Calculated properties

r2SCAN+U predicts that CaNiPd3O8 (R-3m) has a conduction-band effective mass of 1.80 m₀. r2SCAN gives Mg2As (I4/mmm) an ε2^inter(0.5 eV) of 0.04, an ε2^inter(0.75 eV) of 0.10, an ε2^inter(1 eV) of 0.40, an ε2^inter(1.25 eV) of 1.4, an ε2^inter(1.5 eV) of 4.9 and an ε2^inter(2 eV) of 14. r2SCAN gives V4Mo3Al (P4/mmm) a real part of the dielectric function at 633 nm of -4.3 and a dielectric loss factor ε″ at 633 nm wavelength of 28. PET-OMat-S (machine-learned potential) gives Ti3Ag (Pm-3n) (-1% equibiaxial strain in (001)) a lowest optical phonon frequency at Γ (imaginary shown as negative) of 115.2 cm-1. optB86b-vdW predicts that Rh4SbAs3Se4 (R3) has a conduction-band effective mass of 0.46 m₀. r2SCAN predicts that Ce3Pd20Si6 (Fm-3m) has a ΔEf of -0.80 eV per atom. r2SCAN gives CaAgAuGa2 (Imm2) an Ag 4d PDOS per atom integrated over occupied states of 9.8, a centre of gravity of the occupied Ag 4d states with respect to the Fermi energy of -5.17 eV, an Au 5d PDOS per atom integrated over occupied states of 9.7, a centre of gravity of the occupied Au 5d states with respect to the Fermi energy of -4.97 eV, a Ga 4s PDOS per atom integrated over occupied states of 1.3 and a centre of gravity of the occupied Ga 4s states with respect to the Fermi energy of -6.48 eV. r2SCAN predicts that NaBi2NbO6 (P21/c) has a calculated minimum direct energy gap of 2.84 eV and a calculated energy gap including spin-orbit interaction of 2.46 eV.